| Compound | Space group | Method | Result |
|---|---|---|---|
| CeO2 (111) covered by YOF (0001) | - | r²SCAN+rVV10 with HSE06 band edges | valence band step from CeO2 to YOF 0.211 eV; conduction band step from CeO2 to YOF 3.39 eV |
| Hf1 P2 Pd2 | P-3m1, #164 | PBEsol | lowest optical-branch frequency at the BZ center (negative for an imaginary mode) 116.7 cm^-1; phonon contribution to the basal-plane electrical resistivity at 300 K 21.94 uOhm cm; phonon-induced electrical resistivity in the c direction at 300 K 20.33 uOhm cm; dimensionless electron–phonon coupling λ_el-ph 0.590; mean free path of electrons at 300 K 4.378 nm |